## Al3Zn3Ag5 in R3m, no. 160
r2SCAN results
spin polarisation of the current, negative for the minority spin: 0.00 %
lowest plasma frequency of any direction: 5.95 eV
highest plasma frequency of any direction: 6.46 eV
resistivity times mean free path: 14.4 10⁻¹⁶ Ω m²
resistivity times mean free path, along the best axis: 13.6 10⁻¹⁶ Ω m²
resistivity times mean free path, along the worst axis: 16.1 10⁻¹⁶ Ω m²